Calculated properties

According to r2SCAN+SOC, n-type carriers in tellurobismuthite (dibismuth tritelluride) (remark: The undoped crystal's own electrons and holes change the coefficient by 10 μV/K or more up to 10¹⁹ per cm³ at 300 K, up to 10¹⁹ at 600 K and up to 10²⁰ at 900 K, and the second set's often at heavier doping and lower temperature too. Those values, of which some even have their sign reversed, hang on the gap, and on giving electrons and holes the same relaxation time. r2SCAN usually makes a gap too narrow. HSE06 gives these bands a gap of 0.09 eV) has a thermopower at 900 K for a doping level of 1e+20 cm⁻³ of -97 uV/K.
At the r2SCAN+SOC level, n-type carriers in iridarsenite (iridium diarsenide) (remark: The undoped crystal's own electrons and holes change the coefficient by 10 μV/K or more up to 10¹⁹ per cm³ at 900 K, and the second set's often at heavier doping and lower temperature too. Those values hang on the gap, and on giving electrons and holes the same relaxation time. r2SCAN usually makes a gap too narrow. HSE06 gives these bands a gap of 1.28 eV) shows a thermopower at 900 K for a doping level of 1e+18 cm⁻³ of -56 uV/K, a thermopower at 900 K for a doping level of 1e+19 cm⁻³ of -515 uV/K, a thermopower at 900 K for a doping level of 1e+20 cm⁻³ of -351 uV/K and a thermopower at 900 K for a doping level of 1e+21 cm⁻³ of -188 uV/K.
At the r2SCAN+SOC level, holes in GeP$_2$S$_6$ (R3) (remark: The undoped crystal's own electrons and holes change the coefficient by 10 μV/K or more up to 10¹⁸ per cm³ at 900 K, and the second set's often at heavier doping and lower temperature too. Those values hang on the gap, and on giving electrons and holes the same relaxation time. r2SCAN usually makes a gap too narrow. HSE06 gives these bands a gap of 1.79 eV) shows a thermopower at 900 K for a doping level of 1e+18 cm⁻³ of 570 uV/K, a thermopower at 900 K for a doping level of 1e+19 cm⁻³ of 620 uV/K, a thermopower at 900 K for a doping level of 1e+20 cm⁻³ of 426 uV/K and a thermopower at 900 K for a doping level of 1e+21 cm⁻³ of 226 uV/K.
According to r2SCAN+SOC, electrons in Zn2P2Se6 (R-3) has a thermopower at 900 K for a doping level of 1e+18 cm⁻³ of -506 uV/K, a thermopower at 900 K for a doping level of 1e+19 cm⁻³ of -316 uV/K, a thermopower at 900 K for a doping level of 1e+20 cm⁻³ of -178 uV/K and a thermopower at 900 K for a doping level of 1e+21 cm⁻³ of -121 uV/K.
According to r2SCAN+SOC, n-type carriers in LiGaRh$_4$O$_8$ (F-43m) (remark: The undoped crystal's own electrons and holes change the coefficient by 10 μV/K or more up to 10¹⁸ per cm³ at 900 K, and the second set's often at heavier doping and lower temperature too. Those values hang on the gap, and on giving electrons and holes the same relaxation time. r2SCAN usually makes a gap too narrow. HSE06 gives these bands a gap of 2.67 eV) has a thermopower at 900 K for a doping level of 1e+18 cm⁻³ of -637 uV/K, a thermopower at 900 K for a doping level of 1e+19 cm⁻³ of -465 uV/K, a thermopower at 900 K for a doping level of 1e+20 cm⁻³ of -272 uV/K and a thermopower at 900 K for a doping level of 1e+21 cm⁻³ of -109 uV/K.
At the HSE06+SOC level, n-type carriers in HfGe$_2$O$_6$ (C2/c) shows a thermopower at 900 K for a doping level of 1e+18 cm⁻³ of -565 uV/K, a thermopower at 900 K for a doping level of 1e+19 cm⁻³ of -368 uV/K, a thermopower at 900 K for a doping level of 1e+20 cm⁻³ of -184 uV/K and a thermopower at 900 K for a doping level of 1e+21 cm⁻³ of -63 uV/K.
According to r2SCAN+SOC, holes in schafarzikite-type zinc antimonite has a thermopower at 900 K for a doping level of 1e+18 cm⁻³ of 824 uV/K, a thermopower at 900 K for a doping level of 1e+19 cm⁻³ of 626 uV/K, a thermopower at 900 K for a doping level of 1e+20 cm⁻³ of 428 uV/K and a thermopower at 900 K for a doping level of 1e+21 cm⁻³ of 230 uV/K.
At the HSE06+SOC level, holes in monoclinic yttrium oxytungstate (remark: The holes are so heavy that they may hop rather than move in bands, which the calculation assumes) shows a thermopower at 900 K for a doping level of 1e+18 cm⁻³ of 846 uV/K, a thermopower at 900 K for a doping level of 1e+19 cm⁻³ of 648 uV/K, a thermopower at 900 K for a doping level of 1e+20 cm⁻³ of 449 uV/K and a thermopower at 900 K for a doping level of 1e+21 cm⁻³ of 252 uV/K.
At the r2SCAN+SOC level, n-type carriers in K$_2$Pt(IO$_3$)$_6$ (R-3) (remark: The electrons are so heavy that they may hop rather than move in bands, which the calculation assumes) shows a thermopower at 900 K for a doping level of 1e+18 cm⁻³ of -829 uV/K, a thermopower at 900 K for a doping level of 1e+19 cm⁻³ of -631 uV/K, a thermopower at 900 K for a doping level of 1e+20 cm⁻³ of -433 uV/K and a thermopower at 900 K for a doping level of 1e+21 cm⁻³ of -235 uV/K.
According to r2SCAN+SOC, n-type carriers in LaPdAs (P6$_3$/mmc) (remark: The undoped crystal's own electrons and holes change the coefficient by 10 μV/K or more up to 10²¹ per cm³ at 300 K, up to 10²¹ at 600 K and up to 10²¹ at 900 K, and the second set's often at heavier doping and lower temperature too. Those values, of which some even have their sign reversed, hang on the overlap, and on giving electrons and holes the same relaxation time. r2SCAN can close a real gap. HSE06 gives these bands no gap) has a thermopower at 900 K for a doping level of 1e+21 cm⁻³ of -72 uV/K.
At the HSE06+SOC level, holes in MgNb2O6 (C2/m) shows a thermopower at 900 K for a doping level of 1e+18 cm⁻³ of 870 uV/K, a thermopower at 900 K for a doping level of 1e+19 cm⁻³ of 671 uV/K, a thermopower at 900 K for a doping level of 1e+20 cm⁻³ of 473 uV/K and a thermopower at 900 K for a doping level of 1e+21 cm⁻³ of 277 uV/K.
According to r2SCAN+SOC, holes in Sr$_3$B$_6$O$_{11}$F$_2$ (P2$_1$) (remark: The holes are so heavy that they may hop rather than move in bands, which the calculation assumes) has a thermopower at 900 K for a doping level of 1e+18 cm⁻³ of 780 uV/K, a thermopower at 900 K for a doping level of 1e+19 cm⁻³ of 581 uV/K, a thermopower at 900 K for a doping level of 1e+20 cm⁻³ of 382 uV/K and a thermopower at 900 K for a doping level of 1e+21 cm⁻³ of 176 uV/K.
According to r2SCAN+SOC, n-type carriers in TiRuGe (Ima2) (remark: The undoped crystal's own electrons and holes change the coefficient by 10 μV/K or more up to 10²¹ per cm³ at 300 K, up to 10²¹ at 600 K and up to 10²¹ at 900 K, and the second set's often at heavier doping and lower temperature too. Those values, of which some even have their sign reversed, hang on the overlap, and on giving electrons and holes the same relaxation time. HSE06 gives these bands no gap) has a thermopower at 900 K for a doping level of 1e+18 cm⁻³ of -9 uV/K, a thermopower at 900 K for a doping level of 1e+19 cm⁻³ of -9 uV/K, a thermopower at 900 K for a doping level of 1e+20 cm⁻³ of -9 uV/K and a thermopower at 900 K for a doping level of 1e+21 cm⁻³ of -10 uV/K.
According to HSE06+SOC, holes in Bi6TiO8(PO4)2 (C2) has a thermopower at 900 K for a doping level of 1e+18 cm⁻³ of 831 uV/K, a thermopower at 900 K for a doping level of 1e+19 cm⁻³ of 632 uV/K, a thermopower at 900 K for a doping level of 1e+20 cm⁻³ of 434 uV/K and a thermopower at 900 K for a doping level of 1e+21 cm⁻³ of 236 uV/K.
According to HSE06+SOC, holes in lithium nitridotungstate (Li$_6$WN$_4$) (P4$_2$/nmc) has a thermopower at 900 K for a doping level of 1e+18 cm⁻³ of 778 uV/K, a thermopower at 900 K for a doping level of 1e+19 cm⁻³ of 580 uV/K, a thermopower at 900 K for a doping level of 1e+20 cm⁻³ of 384 uV/K and a thermopower at 900 K for a doping level of 1e+21 cm⁻³ of 200 uV/K.
At the HSE06+SOC level, holes in Bi$_3$ScS$_6$ (P2$_1$/m) shows a thermopower at 900 K for a doping level of 1e+18 cm⁻³ of 593 uV/K, a thermopower at 900 K for a doping level of 1e+19 cm⁻³ of 469 uV/K, a thermopower at 900 K for a doping level of 1e+20 cm⁻³ of 277 uV/K and a thermopower at 900 K for a doping level of 1e+21 cm⁻³ of 120 uV/K.
At the r2SCAN+SOC level, n-type carriers in Ag$_3$SiP$_7$ (P2$_1$/m) (remark: The undoped crystal's own electrons and holes change the coefficient by 10 μV/K or more up to 10¹⁸ per cm³ at 600 K and up to 10¹⁹ at 900 K, and the second set's often at heavier doping and lower temperature too. Those values hang on the gap, and on giving electrons and holes the same relaxation time. r2SCAN usually makes a gap too narrow. HSE06 gives these bands a gap of 0.96 eV) shows a thermopower at 900 K for a doping level of 1e+18 cm⁻³ of -128 uV/K, a thermopower at 900 K for a doping level of 1e+19 cm⁻³ of -362 uV/K, a thermopower at 900 K for a doping level of 1e+20 cm⁻³ of -254 uV/K and a thermopower at 900 K for a doping level of 1e+21 cm⁻³ of -98 uV/K.
At the HSE06+SOC level, n-type carriers in scandium sesquitelluride (Sc$_2$Te$_3$) (Fddd) shows a thermopower at 900 K for a doping level of 1e+18 cm⁻³ of -9 uV/K, a thermopower at 900 K for a doping level of 1e+19 cm⁻³ of -109 uV/K, a thermopower at 900 K for a doping level of 1e+20 cm⁻³ of -226 uV/K and a thermopower at 900 K for a doping level of 1e+21 cm⁻³ of -82 uV/K.
At the r2SCAN+SOC level, holes in C$_2$H$_6$BiN$_9$OS (P-1) shows a thermopower at 900 K for a doping level of 1e+18 cm⁻³ of 736 uV/K, a thermopower at 900 K for a doping level of 1e+19 cm⁻³ of 538 uV/K, a thermopower at 900 K for a doping level of 1e+20 cm⁻³ of 339 uV/K and a thermopower at 900 K for a doping level of 1e+21 cm⁻³ of 139 uV/K.
According to r2SCAN+SOC, holes in ScGeF$_7$ (P2$_1$/m) (remark: The holes are so heavy that they may hop rather than move in bands, which the calculation assumes) has a thermopower at 900 K for a doping level of 1e+18 cm⁻³ of 840 uV/K, a thermopower at 900 K for a doping level of 1e+19 cm⁻³ of 641 uV/K, a thermopower at 900 K for a doping level of 1e+20 cm⁻³ of 443 uV/K and a thermopower at 900 K for a doping level of 1e+21 cm⁻³ of 248 uV/K.
According to r2SCAN+SOC, n-type carriers in BaYAgTe$_3$ (Cmcm) (remark: The undoped crystal's own electrons and holes change the coefficient by 10 μV/K or more up to 10¹⁸ per cm³ at 900 K, and the second set's often at heavier doping and lower temperature too. Those values hang on the gap, and on giving electrons and holes the same relaxation time. r2SCAN usually makes a gap too narrow. HSE06 gives these bands a gap of 1.09 eV) has a thermopower at 900 K for a doping level of 1e+18 cm⁻³ of -463 uV/K, a thermopower at 900 K for a doping level of 1e+19 cm⁻³ of -392 uV/K, a thermopower at 900 K for a doping level of 1e+20 cm⁻³ of -206 uV/K and a thermopower at 900 K for a doping level of 1e+21 cm⁻³ of -67 uV/K.
At the r2SCAN+SOC level, n-type carriers in Zr$_2$InC MAX phase (P6$_3$/mmc) (remark: The undoped crystal's own electrons and holes change the coefficient by 10 μV/K or more up to 10²¹ per cm³ at 300 K, up to 10²¹ at 600 K and up to 10²¹ at 900 K, and the second set's often at heavier doping and lower temperature too. Those values, of which some even have their sign reversed, hang on the overlap, and on giving electrons and holes the same relaxation time. r2SCAN can close a real gap. HSE06 gives these bands no gap) shows a thermopower at 900 K for a doping level of 1e+18 cm⁻³ of 12 uV/K, a thermopower at 900 K for a doping level of 1e+19 cm⁻³ of 12 uV/K, a thermopower at 900 K for a doping level of 1e+20 cm⁻³ of 12 uV/K and a thermopower at 900 K for a doping level of 1e+21 cm⁻³ of 10 uV/K.
According to r2SCAN+SOC, n-type carriers in YScO$_2$Te (P2$_1$/m) has a thermopower at 900 K for a doping level of 1e+18 cm⁻³ of -680 uV/K, a thermopower at 900 K for a doping level of 1e+19 cm⁻³ of -483 uV/K, a thermopower at 900 K for a doping level of 1e+20 cm⁻³ of -289 uV/K and a thermopower at 900 K for a doping level of 1e+21 cm⁻³ of -127 uV/K.
At the r2SCAN+SOC level, holes in Zn$_2$Sn$_2$As$_3$N (C2) (remark: The undoped crystal's own electrons and holes change the coefficient by 10 μV/K or more up to 10¹⁹ per cm³ at 300 K, up to 10²⁰ at 600 K and up to 10²⁰ at 900 K, and the second set's often at heavier doping and lower temperature too. Those values, of which some even have their sign reversed, hang on the gap, and on giving electrons and holes the same relaxation time. r2SCAN usually makes a gap too narrow. HSE06 gives these bands a gap of 0.27 eV) shows a thermopower at 900 K for a doping level of 1e+18 cm⁻³ of -44 uV/K, a thermopower at 900 K for a doping level of 1e+19 cm⁻³ of 3 uV/K, a thermopower at 900 K for a doping level of 1e+20 cm⁻³ of 208 uV/K and a thermopower at 900 K for a doping level of 1e+21 cm⁻³ of 135 uV/K.